[r2SCAN] NpS (neptunium monosulfide) (Fm-3m, no. 225) (remark: another spin order may be lower): net magnetic moment = 4.18 μB per formula unit
[r²SCAN+U] Cu3(AsO4)2 (P-1): magnetic moment per formula unit = 0.00 μB
[N12] Co2NiPtCu6 (Pm, no. 6) (remark: another spin order may be lower): magnetic moment per formula unit = 2.86 μB
[PBE] CsSc5AlTe2 (P4/mmm): total spin moment = 2.15 μB per formula unit
[r2SCAN] Li2AmSiO4 (I-42m): net magnetic moment = 7.00 μB per formula unit
[r2SCAN] CaPdAs (P-6m2): net moment = 0.00 μB/formula unit
[r2SCAN] α-hafnium tungstate: total moment μ_tot = 0.00 μB per formula unit
[PBE] TiNi2Al4Si3 (I4/mmm, no. 139): magnetic moment = 0.00 μB/formula unit
[PBEsol] MgPd2Al (Fm-3m, no. 225): total moment μ_tot = 0.00 μB per formula unit
[r2SCAN] Ba2CoSbO6 (P4/mmm, no. 123): total magnetic moment = 0.00 μB per formula unit
[r2SCAN] MnAl2 (C2/c, no. 15): net moment = 0.00 μB/formula unit
[r2SCAN] In3VO7 (Cmcm, no. 63): net magnetic moment = 0.00 μB/formula unit
[r2SCAN] Zr2PTe2 (R-3m, no. 166): magnetic moment = 0.00 μB/formula unit
[PBEsol] Na2NiAlF7 (Imma, no. 74) (remark: other calculations of this phase find no net moment): total spin moment per formula unit = 2.00 μB
[r2SCAN] Ba2CrOsO6 (R3m, no. 160): total moment μ_tot = 0.00 μB per formula unit
[r²SCAN+rVV10] Li2SnGeS4 (I-42m, no. 121): net moment per formula unit = 0.00 μB
[PBEsol] TaCr2AlC2 (P63/mmc) (remark: the magnetic order is undecided): total spin moment per formula unit = 0.00 μB
[r²SCAN+rVV10] NaLiMnS2 (Cm, no. 8): magnetic moment per formula unit = 0.00 μB
[r2SCAN] Sc7O6N2 (P-1, no. 2): magnetic moment per formula unit = 0.00 μB
[r²SCAN+U] Ga2MoO6 (P42/mnm): total spin moment per formula unit = 0.00 μB
[r2SCAN] Fe4Ni (Fmmm, no. 69): magnetic moment = 11.45 μB per formula unit
[r²SCANh] KCu7In8S16 (I-4, no. 82): magnetic moment = 0.00 μB per formula unit
[PBE] Nb5Si3 (pentaniobium trisilicide) (P6_3/mcm, no. 193): total magnetic moment = 0.00 μB per formula unit
[r2SCAN] In(SeO3)Br (Pnma, no. 62): total spin moment = 0.00 μB per formula unit